| Compound | Symmetry | System | Functional | Remark | Result |
|---|---|---|---|---|---|
| Fe5NiGa2 | I4/mmm | biaxially strained by -1% in the (100) plane | PBEsol | - | min. optical phonon freq. at Γ (imag. as negative) 107.5 cm-1 |
| SrCoZn3 | Pm-3m | - | r2SCAN | - | B_0 65 GPa |
| Cr4InGeC2 | P-6m2 | - | r2SCAN | - | interband imaginary permittivity ε″ at 3 eV 15; interband imaginary permittivity ε″ at 5 eV 11 |
| 3R-TaS2 | R3m | - | HSE06 | - | conduction-band effective mass 1.80 m₀ |
| Nd4Ti3O12 | R-3 | - | r2SCAN | 4f levels left out | calculated E_gap 3.43 eV |
| TiN(001) on a B-ended Ta2B(001) substrate | - | - | r2SCAN+rVV10 | - | work of separation W_sep 2.85 J/m2; adhesion energy W_ad (capped at twice the metal's surface energy) 2.85 J/m2; equilibrium interface separation d_eq 2.27 Å |
| B1 YSb | - | - | r2SCAN+rVV10 | - | distance between the nearest yttrium and antimony atoms 3.09 Å |
| Rb6AlSb3 | P21/m | hole transport | HSE06 with spin–orbit coupling | - | Seebeck coefficient S at T = 300 K and doping concentration 1e+18 cm⁻³ 538 uV/K; Seebeck coefficient S at T = 300 K and doping concentration 1e+19 cm⁻³ 341 uV/K; Seebeck coefficient S at T = 300 K and doping concentration 1e+20 cm⁻³ 156 uV/K |
| Co2PdTa4Se12 | C2/m | - | r2SCAN+rVV10 | - | E_f -0.77 eV/atom |
| C12H12Br4N2O4 | C2/c | - | HSE06 | - | calculated direct band gap 4.63 eV; calculated E_gap with SO coupling 4.52 eV |
| Hg(AsF6)Cl | C2 | - | r2SCAN | - | size of the Cl NMR quadrupolar coupling C_Q 49.6 MHz; highest-frequency Cl NQR line 26.2 MHz |
| Fm-3m Pd(100) on Pnma Sb2Se3(100) | - | - | r2SCAN+rVV10 | - | minimum interfacial distance 2.40 Å; interface dipole (ID) -0.01 eV |
| (011)-oriented Y2Cu(SO4)2(TeO3)2 surface | P-1 | terminated by a half layer of O, with a half layer of S2O2, O, a half layer of O and Y beneath, from the bulk band edges | HSE06 | - | E_vac − E_CBM 5.85 eV |
| FeCoSi2 | Cm | - | r2SCAN | metallic, and in good metals electrons carry most of the heat | bulk/shear modulus ratio 1.71; longitudinal wave velocity 7.90 km/s; sound velocity v_T (shear mode) 4.53 km/s; average acoustic velocity 5.03 km/s; T_Debye 683 K; lower limit of lattice thermal conductivity 2.0 W/(m·K) |
| Ti5FeCo4 | P4/mmm | - | r2SCAN | - | magnetic moment at the Fe site 1.47 μ_B |
| RhPtGe2 | P21/m | - | r2SCAN | - | C44 83.0 GPa; C55 98.0 GPa; C66 85.6 GPa; C15 0.5 GPa; C25 -2.8 GPa; C35 1.8 GPa |